Calculated properties

Formula, Symmetry, System, Method, Remark, Result
Bi2MgSr2, Cmc2_1, -, HSE06+SOC, -, undoped thermopower at room temperature with ∇T along c -484 μV K⁻¹; undoped thermopower at 600 K with ∇T along c -193 μV K⁻¹; undoped thermopower at 900 K with ∇T along c -97 μV K⁻¹
Zr4CN, Cmmm, -2% biaxial strain in the (010) plane, HSE06, -, electronic DOS in a window of about ±0.2 eV centered on the Fermi energy 0.434 states/eV per atom; energy difference ΔE with respect to the unstrained lattice 17.53 meV atom⁻¹; average in-plane stress (tensile positive) -8.844 GPa
F5H2O7Y7, P-1, -, "r2SCAN+U, at the ground state's structure", -, estimated depth of the Ce³⁺ 5d level below the conduction band edge 0.84 eV
BeCeH5, Imm2, -, r²SCAN, -, Im ε_inter at ħω = 0.5 eV 2.6; Im ε_inter at ħω = 0.75 eV 4.2; Im ε_inter at ħω = 1 eV 3.8; Im ε_inter at ħω = 1.25 eV 3.6; Im ε_inter at ħω = 1.5 eV 3.1; Im ε_inter at ħω = 2 eV 3.0
C11H10Cl2N4OZn, Fdd2, -, r2SCAN+rVV10, -, "ratio of bulk to shear moduli (K/G) 2.62; speed of longitudinal sound waves 3.76 km s⁻¹; transverse sound velocity 1.89 km s⁻¹; mean sound velocity vm 2.12 km s⁻¹; T_Debye 276 K; κL,min 0.80 W/(m K)"
Al2CuFe, P4/mmm, -, r²SCAN, "The state that began with all its spins parallel has moments of quite other sizes, and lies 88 meV per spin above this order in r2SCAN, which is far less than in the model. So its spins don't follow the model, and none of these values can be relied on", Néel temperature 665 K; mean-field estimate of the ordering temperature 1020 K; Curie–Weiss temperature -1190 K; total magnon bandwidth W_mag 562 meV; minimum spin-wave velocity 140 km s⁻¹
S4VW, Cm, -, r2SCAN+rVV10, -, calculated energy band gap 0.00 eV
Ba2FeO6Y, Fm-3m, T = 300 K, r2SCAN+U, -, phononic part of the thermal conductivity 7.7 W/(m K); lattice thermal conductivity κl in the absence of isotopic disorder 7.8 W/(m K); lattice contribution to the thermal conductivity with 100 nm grains 5.1 W/(m K); lattice component of thermal diffusivity 3.1 mm²/s; constant-volume heat capacity 2.48 MJ/(m³ K); heat-capacity-weighted anharmonic linewidth-to-frequency ratio in percent 1.5
BaNd2S4, Pnma, -, HSE06, 4f levels left out, calculated minimum vertical gap between the valence and conduction bands 2.47 eV; calculated band gap with SOC 2.45 eV
Bi3Na4Se8V, R-3m, -, r2SCAN+SOC, -, spin magnetisation 0.06 T
ordered Cd0.8Zn0.2Te, R3m, "Li on the Cd site (LiCd), Wyckoff 3a (0, 0, 0.4), at the chemical potential limit that most favors the defect", r2SCAN+rVV10 with HSE06 band edges, further charges may be stable, formation energy for EF in the middle of the band gap 0.10 eV
marcasite iron disulfide(101) slab, -, "top layer S, then Fe, from the bulk band edges", HSE06, -, surface ionization energy 5.63 eV
CeK2LaS4, P2/m, -, HSE06, -, calculated minimum vertical gap between the valence and conduction bands 3.01 eV
Al4Sb3As, P-43m, Sb on Al's site, HSE06, further charges may be stable, full width at half maximum of the emission band at room temperature for electron capture at charge +2 0.24 eV
CuScZr4, P4/mmm, -, rVV10, -, volume 21.7 Å³/atom
Hf6NSc, C2/c, -, r²SCAN, -, average Bader volume per Sc atom 12.8 Å3; average Bader volume per Hf atom 22.8 Å3; average Bader volume per N atom 11.6 Å3